Fm-3m Al(111) on Pna21 MgSiN2(100) was studied in r²SCAN+rVV10, where its shortest distance across equals 1.89 Å and its interface dipole equals 0.65 eV.